formula & space group & method & result \\
\hline
SrCaFeO4 & I4mm, #107 & r2SCAN+U & avg. Bader charge (Sr) 1.59 e; avg. Bader charge (Ca) 1.60 e; avg. Bader charge (Fe) 1.95 e; avg. Bader charge (O) -1.29 e \\
La5Ni2Te & I4/mcm, #140 & r2SCAN & avg. Bader charge (La) 0.97 e; avg. Bader charge (Ni) -1.66 e; avg. Bader charge (Te) -1.51 e \\